intermetallic MgTiIrAl (F-43m, cubic), biaxially strained by +1.6% in the (001) plane / r2SCAN / average volume per atom 15.2 Å³ per atom